crystal	space group	functional	result
NbRh2	Fd-3m	r²SCAN-L	volume of the conventional unit cell (24 atoms) 376.6 Å³; volume per atom 15.69 Å³
MgAgAs-type PtTiGe	-	LAK	volume of the conventional unit cell (12 atoms) 216.0 Å³
S	P3_221	optB86b-vdW	volume of the conventional unit cell 212.0 Å³; number of atoms in the cell 9
SiC	Cmmm	LDA	volume of the conventional unit cell 112.5 Å³; number of formula units Z 4
TlMn3Te3	P6_3/m	PBEsol	volume of the conventional unit cell 306.1 Å³; number of formula units Z 2
AsSe2	C2/m	rVV10	volume of the conventional unit cell 622.4 Å³; number of atoms in the cell 24
InTaSe2	P-6m2	PBEsol	volume of the conventional unit cell (Z = 1) 91.86 Å³; volume per atom 22.96 Å³
Hg2CdBeTe4	I-4	HSE06	volume of the conventional unit cell (Z = 2) 503.4 Å³; volume per atom 31.46 Å³
ZrCS	C2/m	PET-OMat-S (machine-learned potential)	volume of the conventional unit cell 180.6 Å³; number of atoms in the cell 12
BaIn2Se4	I422	r2SCAN	volume of the conventional unit cell 446.5 Å³; number of atoms in the cell 14; volume per atom 31.89 Å³
Nb2VRh	P4/mmm	OFR2	volume of the conventional unit cell (4 atoms) 61.98 Å³; volume per atom 15.49 Å³
Ga3ScO6	P2/m	r2SCAN	volume of the conventional unit cell 890.4 Å³; number of atoms in the cell 80; volume per atom 11.13 Å³
SbPt7	Fm-3m	PBEsol	volume of the conventional unit cell (Z = 4) 500.1 Å³
GeO2	I4_1/amd	PBEsol	volume of the conventional unit cell 126.1 Å³; number of atoms in the cell 12
ScTe3	Cmcm	rev-vdW-DF2	volume of the conventional unit cell (Z = 4) 448.3 Å³; volume per atom 28.02 Å³
Sn2OICl	Cmme	r²SCAN+rVV10	volume of the conventional unit cell 499.8 Å³; number of atoms in the cell 20